Ni5InAl4 (space group P4/mmm, #123) by r²SCAN → permittivity at 633 nm (ε1) 2.6, permittivity at 633 nm (ε2) 7.8
SrMnP2O7 (space group P2_1/c, #14) by PBEsol+DMFT at 600 K, paramagnetic → largest instantaneous local moment along one axis by DMFT 4.88 μB, paramagnet's largest lasting local moment along one axis by DMFT 4.87 μB, gap of the paramagnet by DMFT 5.55 eV
LiHF2 (01-12) (space group R-3m, #166), top layer F, then LiH by r²SCAN → surface energy 0.2 J/m2
SrPdPtGe2 (space group P4/nmm) by r²SCAN (remark: metallic, and in good metals electrons carry most of the heat) → bulk over shear modulus 2.96, longitudinal sound speed 4.12 km/s, transverse sound speed 1.99 km/s, mean sound speed 2.23 km/s, Debye temperature 246 K, minimum lattice thermal conductivity 0.62 W/(m K)
Nb12PtGa3 (space group Pmmm, #47) by r²SCAN → resistivity times mean free path along worst axis 18.7 ×10⁻¹⁶ Ω m²
Cs2Sr(N3)4 (space group Cmcm, #63) by HSE06 → calculated least direct gap 5.22 eV, calculated band gap with spin-orbit coupling 5.21 eV
Pt3CdO6 (space group Cmmm, #65) by HSE06 → calculated smallest direct gap 1.194 eV
Pd3CuAs (space group P2_1/m, #11) by r²SCAN → quadrupole coupling size (As) 57.0 MHz, highest NQR line (As) 29.9 MHz